Calculated properties

compound  symmetry  method  ω_LO,max [cm⁻¹]
GaAl3N4  Pmn21  r2SCAN  888